With r2SCAN with HSE06 band edges, we obtain for interstitial vanadium in bismuth orthovanadate (Pbcn) (remark: further charges may be stable) an ε(2+/+) − E_v of 2.90 eV.
Calculations on n-type carriers in Y₂VO₄(PO₄) (I4̄m2) with r2SCAN+SOC yield a maximum PF/τ at 300 K of 5.2 ×10¹⁰ W/(m K² s), a maximum PF/τ at 600 K of 11 ×10¹⁰ W/(m K² s) and a maximum PF/τ at 900 K of 14 ×10¹⁰ W/(m K² s).
Calculations on TaCrSi₄ (C2/m) with r²SCAN yield a net spin moment of 0.00 μB per atom.
Calculations on RuCoIr₆ (P4/mmm) with r²SCAN (remark: doubtful: it includes the strain energy of another functional's geometry) yield a formation energy from the elements of 0.03 eV/atom.
With r2SCAN with HSE06 band edges, we obtain for V(Zn) in spinel zinc rhodium oxide (in the growth that favours it most) a ΔE_f(q = -2) with the Fermi energy at the VBM of 4.06 eV.
Calculations on ZnInMoO₄ (Imma) (at 300 K) with r2SCAN+U yield a percentage ratio of third-order to harmonic forces under classical thermal sampling of 17, a percentage contribution of four-phonon processes to the scattering of heat-carrying phonons of 5 and an off-diagonal contribution to lattice thermal conductivity in percent of 1.
With HSE06, we obtain for the (11-20) surface of Zn4SSe2Te (R3m) (4.0 Å film) an average nearest-neighbour interatomic distance of 2.367 Å, a distance between the top and bottom atomic planes of the slab of 2.912 Å and a shortest interatomic distance d_min of 2.257 Å.
Calculations on Ge(TeO₃)₂ (P2₁/c) with r²SCAN yield an electron Fröhlich parameter α_e of 3.38, an electron polaron binding energy of 214 meV and an average LO phonon energy of 62 meV.
With HSE06+D3, we obtain for Zn2SnSiP4 (I-4) an average volume per atom of 20.1 Å3/atom.
Calculations on NbCoB₄ (P6/mmm) with r²SCAN yield a Bader partial charge averaged over Nb sites of 1.48 e, a Bader partial charge averaged over Co sites of 0.44 e and a Bader partial charge averaged over B sites of -0.48 e.
With HSE06+SOC, we obtain for n-type carriers in LiSi₂B (P4₂/nmc) a maximum PF/τ at 300 K of 42 ×10¹⁰ W/(m K² s), a maximum PF/τ at 600 K of 89 ×10¹⁰ W/(m K² s) and a maximum PF/τ at 900 K of 110 ×10¹⁰ W/(m K² s).
Calculations on NaBr₁₁ (P1̄) with r2SCAN+rVV10 yield an atomisation energy per atom of 1.75 eV/atom and a crystallographic density D_x of 3.95 g/cc.
Calculations on BaMgCu2P2 (P-3m1) (+1% biaxial strain in the (11-20) plane, other dimensions held) with PBEsol yield a frequency of the lowest Γ-point optical mode (negative values denote imaginary frequencies) of 78.58 cm⁻¹.
With r2SCAN+rVV10, we obtain for La₄Te₃ (C2/m) an average volume per atom of 35.6 Å3/atom.
Calculations on C6H10INO2 (P-1) with r2SCAN+rVV10 shifted to the HSE06 gap yield a direct-transition absorption onset at α = 1 × 10⁴ cm⁻¹ of 4.94 eV, a theoretical offset of the absorption onset above the band gap of 0.08 eV, a direct-transition absorption onset at α = 10 × 10⁴ cm⁻¹ of 5.77 eV, a direct contribution to the absorption coefficient at 589 nm of 0.00 per μm and an ideal solar conversion efficiency of a 0.5 micron thick PV cell without phonon-assisted absorption of 0.0 %.
With LDA, we obtain for GeZrO₃ (R3m) (remark: without LO-TO splitting) a maximum zone-center phonon frequency (no LO-TO splitting) of 655 cm⁻¹.
With r²SCAN, we obtain for NbRh5 (Cmmm) a rigidity modulus of 147 GPa and a modulus of elasticity of 374 GPa.
With HSE06+SOC, we obtain for ScGeSe3 (Cmc21) a thermopower S (undoped, T = 300 K) of 3 μV/K, a thermopower S (undoped, T = 600 K) of 4 μV/K and a thermopower S (undoped, T = 900 K) of 3 μV/K.
With r²SCAN, we obtain for SrGaGe (P63/mmc) an optical dielectric constant (real part, 633 nm) of 9.2 and an Im(ε) at 633 nm of 13.
With HSE06, we obtain for Cu₂AuIn (P4/mmm) a compression modulus of 115 GPa.
With r²SCAN, we obtain for Zr3Rh2Zn (P4/mmm) a reflectivity (450 nm) of 41 %, a reflectivity (550 nm) of 55 %, a reflectivity (633 nm) of 61 % and a reflectivity (650 nm) of 61 %.
With r²SCAN, we obtain for GdY3Au4 (Pm) an average volume of gadolinium atoms by Bader partitioning of 18.7 Å3, an average volume of yttrium atoms by Bader partitioning of 16.2 Å3 and an average volume of gold atoms by Bader partitioning of 31.1 Å3.
With MACE-MPA-0 (machine-learned potential), we obtain for HfV4 (C2/m) (remark: doubtful: it relaxed to a cell whose proportions differ from the given one's by over 8%) an average volume per atom of 15.4 Å3/atom.
Calculations on the Ti₂Cu₂P₃ (011̄5) surface (R3̄m) with r²SCAN yield a surface energy σ of 0.66 J m-2.